Simulation summary

Fe$_3$N$_4$ [No. 227]
functional: LDA+U
remark: another spin order may be lower
magnetic moment: 4.97 μB per formula unit

LaIn$_2$Bi [No. 123]
functional: r2SCAN+rVV10
net magnetic moment: 0.00 μB per formula unit

Mg$_3$Sc$_4$O$_9$ [No. 146]
functional: r²SCAN
net magnetic moment: 0.00 μB/formula unit

cubic perovskite thallium manganese chloride
functional: AM05
remark: in its own antiferromagnetic order
net moment: 0.00 μB/formula unit

cattierite (cobalt disulfide)
functional: GGA-PBEsol
total magnetic moment: 0.84 μB per formula unit

rhombohedral lanthanum oxyfluoride
functional: HSE06
magnetic moment per formula unit: 0.00 μB

KNaLiNiO2 [I-4m2]
functional: HISS
remark: another spin order may be lower
magnetic moment: 1.00 μB/formula unit

TiNbCoSi$_2$ [No. 119]
functional: LDA
remark: another spin order may be lower
total spin moment: 1.47 μB/formula unit

KLiPuSe3 [Cmcm]
functional: r2SCAN+rVV10
net magnetic moment per f.u.: 0.00 Bohr magnetons

nickeline (nickel arsenide) [No. 194]
functional: r²SCAN
magnetic moment per formula unit: 0.00 μB

SrLaCoSbO$_6$ [No. 146]
functional: r2SCAN+U
total magnetic moment per formula unit: 0.00 μB

MnAu$_5$ [No. 65]
functional: r2SCAN+rVV10
remark: other calculations of this phase find no net moment
magnetic moment per formula unit: 4.47 μB

kagome Fe$_3$Sn$_2$
functional: r²SCAN
magnetic moment: 7.32 μB per formula unit

V$_2$FePt$_9$ [No. 123]
functional: HSE06
remark: other calculations of this phase find no net moment
net magnetic moment: 9.59 μB/formula unit

Mg2NiSi2O7 [P-421m]
functional: r²SCAN
magnetic moment: 0.00 μB per formula unit

Ca3EuP2Br2 [Pm, no. 6]
functional: HSE06
remark: another spin order may be lower
net magnetic moment: 7.00 μB/formula unit

Pr$_2$Ni$_2$Br [No. 194]
functional: r2SCAN+rVV10
remark: 4f moments left out; the magnetic order is undecided
magnetic moment: 0.48 μB/formula unit

CrF5 [Pnma]
functional: r2SCAN+U+rVV10
net magnetic moment: 0.00 μB per formula unit

TiMnSe$_4$ [No. 10]
functional: MVS
net magnetic moment per f.u.: 3.07 Bohr magnetons

TaFeNiGa [No. 119]
functional: GGA-PBEsol
remark: another spin order may be lower
total magnetic moment: 1.42 μB/formula unit

Zr4Ir4FeCoNi2Al4 [I-42m]
functional: WC
remark: another spin order may be lower
net moment: 1.47 μB/formula unit

Co$_3$Sn$_2$S$_2$ [No. 166]
functional: r2SCAN0
total magnetic moment: 3.00 μB/formula unit

K$_2$AgNbS$_4$ [No. 70]
functional: r2SCAN+rVV10
total spin moment per formula unit: 0.00 μB

lithium nickel phosphate [No. 62]
functional: HSE06
net magnetic moment: 0.00 μB per formula unit

Sr$_4$Cu$_2$ScInO$_6$Se$_2$ [No. 11]
functional: r²SCAN
net moment per formula unit: 0.00 μB

RuOF$_3$ [No. 63]
functional: r2SCAN+rVV10
total magnetic moment: 0.00 μB per formula unit

HfVSe3Te [P3m1]
functional: r2SCAN+rVV10
remark: another spin order may be lower
total magnetic moment: 1.20 μB per formula unit

Cd$_4$CrTe$_5$ [No. 82]
functional: GGA-PBE
net magnetic moment per f.u.: 4.0 Bohr magnetons

lanthanum ferrite [No. 74]
functional: AM05
remark: other calculations of this phase find no net moment
net magnetic moment: 2.94 μB per formula unit

KMoO$_2$(PO$_4$) [No. 70]
functional: r2SCAN+rVV10
total spin moment per formula unit: 0.00 μB

Ti$_5$Sn$_2$N$_3$ [No. 166]
functional: r²SCAN
magnetic moment: 0.00 μB per formula unit

Ni$_2$Pd$_6$CuAu$_3$Al$_6$ [No. 38]
functional: r²SCAN
magnetic moment per formula unit: 0.00 μB